Simulation summary

Formula & Space group & System & Functional & Result \\
\hline
BaF$_7$Ta & Pa$\bar{3}$ & (100)-oriented surface, terminated by F over F, F (out of TaF), F, Ta (out of TaF) and F & r²SCAN & displacement of surface fluorine atoms away from the middle of the slab -0.11 Å \\
CaMg$_2$Pt & Pnma & (010)-oriented surface, terminated by Mg over CaPt & r²SCAN & displacement of surface magnesium atoms away from the middle of the slab -0.06 Å \\
Ag2S & Cmcm & (102) surface, ending in Ag2S over Ag2S & r²SCAN & displacement of surface silver atoms away from the middle of the slab -0.30 Å; displacement of surface sulfur atoms away from the middle of the slab 0.50 Å \\
BiCa$_4$NTe & Cmcm & (103)-oriented surface, terminated by BiCa4NTe over BiCa4NTe & r2SCAN+rVV10 & displacement of surface bismuth atoms away from the middle of the slab -0.04 Å; displacement of surface nitrogen atoms away from the middle of the slab -0.16 Å; displacement of surface tellurium atoms away from the middle of the slab -0.17 Å \\
CrSiZr & Pnma & (001)-oriented surface, terminated by Zr over Si & r²SCAN & displacement of surface zirconium atoms away from the middle of the slab -0.10 Å \\
Ga$_2$La$_4$O$_9$ cuspidine & - & (011)-oriented surface, terminated by O over O and 2 Ga & r²SCAN & displacement of surface oxygen atoms away from the middle of the slab 0.09 Å \\
BaInNdO$_4$ & P2$_1$/c & (10$\bar{1}$)-oriented surface, terminated by O over O and BaInO & r²SCAN & displacement of surface oxygen atoms away from the middle of the slab -0.05 Å \\
MgH2Se2O8 & P21/c & (011) surface, ending in O (out of HO) over half a plane of O, Se, H, H (out of HO) and 2 O & r²SCAN & displacement of surface oxygen atoms away from the middle of the slab -0.48 Å \\
Sn2MoO6 & P42/mnm & (001) surface, ending in SnO2 over MoO2 & r2SCAN+U & displacement of surface oxygen atoms away from the middle of the slab -0.38 Å; displacement of surface tin atoms away from the middle of the slab 0.17 Å \\
As$_2$STe$_2$ & R$\bar{3}$m & (0001)-oriented surface, terminated by Te over As & r2SCAN+rVV10 & displacement of surface tellurium atoms away from the middle of the slab 0.01 Å \\
BO$_3$Y & Cmcm & (110)-oriented surface, terminated by O over B and Y$_2$BO$_5$ & r²SCAN & displacement of surface oxygen atoms away from the middle of the slab 0.00 Å \\
AuPrSb$_2$ & P4/nmm & (100)-oriented surface, terminated by AuPrSb2 over AuPrSb2 & r2SCAN+rVV10 & displacement of surface praseodymium atoms away from the middle of the slab -0.24 Å; displacement of surface gold atoms away from the middle of the slab -0.29 Å \\
orthorhombic GeRh & - & (011)-oriented surface, terminated by Ge over Rh & r²SCAN & displacement of surface germanium atoms away from the middle of the slab -0.25 Å \\
C11b Ni$_2$Ta & - & (110)-oriented surface, terminated by Ni2Ta over Ni2Ta & r²SCAN & displacement of surface nickel atoms away from the middle of the slab -0.11 Å; displacement of surface tantalum atoms away from the middle of the slab -0.01 Å \\
GaO$_8$V$_3$ & Cm & (010)-oriented surface, terminated by GaO8V3 over GaO8V3 & r2SCAN+U & displacement of surface gallium atoms away from the middle of the slab -0.17 Å; displacement of surface vanadium atoms away from the middle of the slab -0.09 Å \\
stannite Cu2ZnSiTe4 & I-42m & (110) surface, ending in half a plane of Cu2Te2 over ZnSiTe2 & r2SCAN+rVV10 & displacement of surface tellurium atoms away from the middle of the slab 0.21 Å; displacement of surface copper atoms away from the middle of the slab -0.62 Å \\